DFT results

calcium molybdate (space group P4/nbm, no. 125) | PET-OMat-S (machine-learned potential) | unit-cell volume: 160.4 Å³ | number of formula units Z: 2 | volume per atom: 13.37 Å³
CsHgAs (space group P4/nmm, no. 129) | r2SCAN+rVV10 | unit-cell volume (6 atoms): 189.2 Å³ | volume per atom: 31.53 Å³
BaMnIn3 (space group Pm-3m, no. 221) | DFT (PBEsol) | cell volume: 130.9 Å³ | number of atoms in the cell: 5
CeB6 (space group Pm-3m) | PET-OMat-S (machine-learned potential) | volume of the unit cell: 69.97 Å³ | number of atoms in the cell: 7 | volume per atom: 9.996 Å³
La2V2O7 (space group Fd-3m) | PET-OMat-S (machine-learned potential) | cell volume: 1139 Å³ | number of formula units Z: 8
Nb2GaB (space group P6_3/mmc, no. 194) | r2SCAN meta-GGA | unit cell volume: 121.0 Å³ | number of formula units Z: 2 | volume per atom: 15.13 Å³
Na2LuScTe4 (space group P2/m, no. 10) | mBEEF | cell volume (8 atoms): 238.2 Å³ | volume per atom: 29.77 Å³
Cs4Br2IClF4 (space group Amm2, no. 38) | DFT (PBEsol) | cell volume: 731.1 Å³ | number of formula units Z: 2 | volume per atom: 30.46 Å³
La2Sc2InN5 (space group R3m, no. 160) | r2SCAN meta-GGA | unit cell volume (hexagonal axes): 429.6 Å³ | number of atoms in the cell: 30
BiSb2Te3 (space group P-3m1) | r2SCAN+D4 | unit cell volume: 402.7 Å³ | number of formula units Z: 2
SrNiRuGe2 (space group I-4m2, no. 119) | r2SCAN meta-GGA | cell volume: 185.9 Å³ | number of formula units Z: 2
cubic K3Sb (space group Fm-3m) | MACE-MPA-0 (machine-learned potential) | volume of the unit cell (16 atoms): 599.4 Å³
MnCu2In (space group Fm-3m, no. 225) | PW91 | cell volume: 238.7 Å³ | number of atoms in the cell: 16
Na (space group Im-3m) | PET-OMat-S (machine-learned potential) | unit cell volume: 73.87 Å³ | number of atoms in the cell: 2 | volume per atom: 36.94 Å³
Ba4Ag3Ge20 (space group Pm-3n, no. 223) | HSE06+D3 | cell volume V: 1231 Å³ | number of atoms in the cell: 54
V2WGaB5 (space group P-6m2, no. 187) | DFT (PBE) | conventional cell volume: 171.9 Å³ | number of atoms in the cell: 18
NiIr3 (space group P4/mmm, no. 123) | DFT-LDA | unit cell volume: 52.18 Å³ | number of atoms in the cell: 4 | volume per atom: 13.04 Å³
barium tritelluride (space group P-42_1m, no. 113) | DFT (PBEsol) | cell volume (8 atoms): 263.7 Å³ | volume per atom: 32.97 Å³
SbTeSe (space group P-1, no. 2) | r2SCAN+D4 | volume of the conventional unit cell: 185.3 Å³ | number of formula units Z: 2
ScGe2SbTe5 (space group P3m1) | r2SCAN+rVV10 | cell volume V (Z = 1): 261.6 Å³ | volume per atom: 29.07 Å³
Mo3TaC2N2 (space group R-3m, no. 166) | r2SCAN meta-GGA | volume of the conventional unit cell (hexagonal axes): 252.3 Å³ | number of formula units Z: 3
Hf2Zr2VN5 (space group R-3m, no. 166) | vdW-DF2 | volume of the conventional unit cell (hexagonal axes, 30 atoms): 362.9 Å³
CdSn2O2Br2 (space group C2/m) | rVV10 | unit cell volume (Z = 2): 323.6 Å³
SnGeSe3 (space group R3) | HSE06+D3 | unit cell volume (hexagonal axes): 748.5 Å³ | number of formula units Z: 6
Ba2InVO6 (space group P4/mmm, no. 123) | r2SCAN+rVV10 | unit-cell volume: 134.8 Å³ | number of formula units Z: 1 | volume per atom: 13.48 Å³
Ca5Ga2As6 (space group Pbam, no. 55) | r2SCAN meta-GGA | cell volume V (26 atoms): 620.4 Å³
Be2SiC2 (space group P4_2/nmc, no. 137) | r2SCAN meta-GGA | unit cell volume: 82.20 Å³ | number of atoms in the cell: 10 | volume per atom: 8.220 Å³
MgPtPdAl (space group F-43m, no. 216) | HSEsol | conventional cell volume (16 atoms): 232.2 Å³
GaGeP (space group P3m1) | r2SCAN meta-GGA | unit cell volume (6 atoms): 126.8 Å³ | volume per atom: 21.14 Å³
Hf3Zr4In (space group Pmm2, no. 25) | DFT (PBE) | conventional cell volume: 182.7 Å³ | number of formula units Z: 1 | volume per atom: 22.84 Å³
zinc-blende gallium nitride | SevenNet-l3i5+D3(BJ) (machine-learned potential) | volume of the conventional unit cell: 92.22 Å³ | number of atoms in the cell: 8
Mn2IrRh2PtGa2 (space group P-4m2, no. 115) | SevenNet-0 (machine-learned potential) | cell volume (Z = 1): 113.9 Å³